First-principles data

[r²SCAN] BaRh3Pb5 (P6/mmm): volume of the unit cell = 243.1 Å³, number of formula units Z = 1
[r²SCAN] Sc2AsSe (Pmmn): volume of the unit cell = 164.6 Å³, number of formula units Z = 2
[GGA-PBEsol] KBiHf2O6 (P4/mmm) (remark: doubtful): volume of the unit cell (Z = 1) = 137.5 Å³, volume per atom = 13.75 Å³
[OFR2] ZrGeTe4 (Cmc2_1): volume of the unit cell (24 atoms) = 708.2 Å³
[PBEsol+U] CaMg2VO4 (Cmmm) (remark: not the ground state): volume of the unit cell = 170.8 Å³, number of atoms in the cell = 16
[PBE+D3(BJ)] WSSe (R3m): volume of the unit cell (hexagonal axes, 9 atoms) = 166.6 Å³, volume per atom = 18.51 Å³
[r²SCAN] TaAlRu4 (F-43m): volume of the unit cell = 361.1 Å³, number of formula units Z = 4, volume per atom = 15.05 Å³
[r²SCAN+rVV10] Cs2AgBr3 (Pnma): volume of the unit cell = 913.0 Å³, number of atoms in the cell = 24
[SevenNet-0 (machine-learned potential)] RuIrO4 (Cmmm): volume of the unit cell = 130.8 Å³, number of atoms in the cell = 12
[HSE] Cu2Ti2O5 (C2/m): volume of the unit cell = 214.0 Å³, number of atoms in the cell = 18
[GGA-PBEsol] Fe6In2N (Fm-3m): volume of the unit cell (Z = 4) = 424.6 Å³
[GGA-PBEsol] MnGeF6 (R-3): volume of the unit cell (hexagonal axes) = 317.3 Å³, number of atoms in the cell = 24
[GGA-PBEsol] Ta7Ru (Im-3m): volume of the unit cell = 271.9 Å³, number of atoms in the cell = 16
[PET-OMat-S (machine-learned potential)] In2AsAlN4 (Pm): volume of the unit cell (Z = 1) = 116.6 Å³
[GGA-PBE] LaCr2Tl2Al8 (Cmcm): volume of the unit cell = 975.0 Å³, number of atoms in the cell = 52, volume per atom = 18.75 Å³
[r²SCAN+U+rVV10] potassium hexachloromolybdate(IV) (K2MoCl6) (C2/m): volume of the unit cell = 467.8 Å³, number of formula units Z = 2